DFT results

r²SCAN predicts that Sc₄SbS₂ (Cmcm, orthorhombic) has a ratio of the second-largest to the largest principal plasma energy of 0.85, a solar absorptivity of a planar surface of 50 %, a T_vis (daylight, 10 nm thick film) of 40 %, a plasmonic figure of merit −ε′/ε″ at 633 nm of 0.00, a reflectivity at 633 nm of 46 % and a variation of reflectance R with polarisation at 633 nm of 1 points.